First-principles data

1. ZrTi4In3 (P4/mmm): DFT (r2SCAN) magnitude of the Ti quadrupole coupling constant 11.1 MHz, frequency of the uppermost Ti NQR line 2.33 MHz
2. CaNiAl3 (Pnma): DFT (r2SCAN) magnitude of the Ni quadrupole coupling constant 8.13 MHz, frequency of the uppermost Ni NQR line 4.66 MHz
3. triclinic BaCo2SbF8 (P-1): r2SCAN+U magnitude of the Co quadrupole coupling constant 45.0 MHz, frequency of the uppermost Co NQR line 9.13 MHz, principal EFG component V_zz at the Sb site -6.20 ×10²¹ V/m², EFG asymmetry (Sb) 0.42, magnitude of the Sb quadrupole coupling constant 81.3 MHz, frequency of the uppermost Sb NQR line 23.6 MHz
4. NbAs (Pnma): DFT (r2SCAN) magnitude of the As quadrupole coupling constant 47.6 MHz, frequency of the uppermost As NQR line 25.6 MHz
5. CaAl2GeO6 (R-3): DFT (r2SCAN) magnitude of the Al quadrupole coupling constant 4.50 MHz, frequency of the uppermost Al NQR line 1.35 MHz, principal EFG component V_zz at the Ge site 2.65 ×10²¹ V/m², EFG asymmetry (Ge) 0.00, magnitude of the Ge quadrupole coupling constant 12.6 MHz, frequency of the uppermost Ge NQR line 2.09 MHz
6. orthorhombic ordered K0.5Li0.5AgCl2 (I222): r2SCAN+rVV10 magnitude of the Li quadrupole coupling constant 0.052 MHz, frequency of the uppermost Li NQR line 0.027 MHz, principal EFG component V_zz at the Ag site -11.2 ×10²¹ V/m², EFG asymmetry (Ag) 1, principal EFG component V_zz at the Cl site 8.75 ×10²¹ V/m², EFG asymmetry (Cl) 0.26
7. hexagonal Zr5PdBi3 (P63/mcm): DFT (r2SCAN) magnitude of the Bi quadrupole coupling constant 87.2 MHz, frequency of the uppermost Bi NQR line 14.5 MHz
8. AgC5O3NH4S (C2): r2SCAN+rVV10 magnitude of the S quadrupole coupling constant 1.36 MHz, frequency of the uppermost S NQR line 0.702 MHz
9. tetragonal Hf2Ni2Ag (P4/mbm): DFT (r2SCAN) magnitude of the Ni quadrupole coupling constant 23.0 MHz, frequency of the uppermost Ni NQR line 11.6 MHz, principal EFG component V_zz at the Ag site 11.9 ×10²¹ V/m², EFG asymmetry (Ag) 0.00
10. orthorhombic TaCrB3 (Cmcm): DFT (r2SCAN) magnitude of the Cr quadrupole coupling constant 8.58 MHz, frequency of the uppermost Cr NQR line 4.83 MHz
11. hexagonal Mg3PtGa3Si2 (P-62m): DFT (r2SCAN) magnitude of the Ga quadrupole coupling constant 11.7 MHz, frequency of the uppermost Ga NQR line 6.54 MHz, principal EFG component V_zz at the Si site -1.70 ×10²¹ V/m², EFG asymmetry (Si) 0.00
12. Tl2SeBr2Cl4 (I4/mmm): r2SCAN+rVV10 magnitude of the Br quadrupole coupling constant 317 MHz, frequency of the uppermost Br NQR line 159 MHz, principal EFG component V_zz at the Cl site 20.2 ×10²¹ V/m², EFG asymmetry (Cl) 0.00, magnitude of the Cl quadrupole coupling constant 40.0 MHz, frequency of the uppermost Cl NQR line 20.0 MHz
13. monoclinic Rb2Li2NpSe4 (C2/m): r2SCAN+rVV10 magnitude of the Li quadrupole coupling constant 0.037 MHz, frequency of the uppermost Li NQR line 0.019 MHz
14. orthorhombic TaCrCo (Imma): DFT (r2SCAN) magnitude of the Cr quadrupole coupling constant 6.40 MHz, frequency of the uppermost Cr NQR line 3.44 MHz, principal EFG component V_zz at the Co site 3.13 ×10²¹ V/m², EFG asymmetry (Co) 0.88, magnitude of the Co quadrupole coupling constant 31.7 MHz, frequency of the uppermost Co NQR line 6.24 MHz
15. tetragonal ScTiCu4ZnGa (P4/mmm): DFT (r2SCAN) magnitude of the Ti quadrupole coupling constant 4.11 MHz, frequency of the uppermost Ti NQR line 0.880 MHz, principal EFG component V_zz at the Cu site 0.30 ×10²¹ V/m², EFG asymmetry (Cu) 0.73, magnitude of the Cu quadrupole coupling constant 1.61 MHz, frequency of the uppermost Cu NQR line 0.873 MHz
16. rhombohedral Ni3PtGa3Al (R3): DFT (r2SCAN) magnitude of the Ga quadrupole coupling constant 25.7 MHz, frequency of the uppermost Ga NQR line 12.9 MHz, principal EFG component V_zz at the Al site -2.73 ×10²¹ V/m², EFG asymmetry (Al) 0.00, magnitude of the Al quadrupole coupling constant 9.69 MHz, frequency of the uppermost Al NQR line 2.91 MHz
17. KCuInCl5 (C2/c): r2SCAN+rVV10 magnitude of the Cu quadrupole coupling constant 4.73 MHz, frequency of the uppermost Cu NQR line 2.63 MHz, principal EFG component V_zz at the In site 3.63 ×10²¹ V/m², EFG asymmetry (In) 0.25, magnitude of the In quadrupole coupling constant 67.7 MHz, frequency of the uppermost In NQR line 11.2 MHz
18. Nd(OH)3 (P63/m): DFT (r2SCAN) magnitude of the H quadrupole coupling constant 0.315 MHz, frequency of the uppermost H NQR line 0.237 MHz
19. monoclinic Na8As2S (C2/m): DFT (r2SCAN) magnitude of the S quadrupole coupling constant 1.76 MHz, frequency of the uppermost S NQR line 0.997 MHz
20. rhombohedral LiBiF6 (R-3): DFT (r2SCAN) magnitude of the Bi quadrupole coupling constant 15.2 MHz, frequency of the uppermost Bi NQR line 2.54 MHz, principal EFG component V_zz at the F site 18.1 ×10²¹ V/m², EFG asymmetry (F) 0.07
21. orthorhombic Zr2O(AsO4)2 (Cmce): DFT (r2SCAN) magnitude of the As quadrupole coupling constant 52.5 MHz, frequency of the uppermost As NQR line 27.2 MHz
22. trigonal RbCaPuCl6 (P-31c): r2SCAN+U magnitude of the Ca quadrupole coupling constant 0.358 MHz, frequency of the uppermost Ca NQR line 0.075 MHz, principal EFG component V_zz at the Cl site -3.32 ×10²¹ V/m², EFG asymmetry (Cl) 0.82, magnitude of the Cl quadrupole coupling constant 6.56 MHz, frequency of the uppermost Cl NQR line 3.63 MHz
23. NbCrPd14 (P4/mmm): DFT (r2SCAN) magnitude of the Cr quadrupole coupling constant 7.13 MHz, frequency of the uppermost Cr NQR line 3.56 MHz
24. tetragonal Sc2TiInN (P4/mmm): DFT (r2SCAN) magnitude of the Ti quadrupole coupling constant 54.7 MHz, frequency of the uppermost Ti NQR line 11.7 MHz, principal EFG component V_zz at the In site -2.80 ×10²¹ V/m², EFG asymmetry (In) 0.00, magnitude of the In quadrupole coupling constant 52.2 MHz, frequency of the uppermost In NQR line 8.70 MHz